Calculations on trigonal SrZn2As2 (P-3m1) with DFT (PBEsol) yield a cell volume (Z = 1) of 108.9 Å³.
With HSE12s, we obtain for CaIrPtSi2 (P4/nmm) a cell volume (10 atoms) of 168.5 Å³ and a volume per atom of 16.85 Å³.
With rev-vdW-DF2, we obtain for rhombohedral RhSb3S8 (R-3m) a cell volume (hexagonal axes) of 788.8 Å³ and a number of formula units Z of 3.
With r2SCAN meta-GGA, we obtain for SrAuSi3 (I4mm) a cell volume of 194.1 Å³ and a number of formula units Z of 2.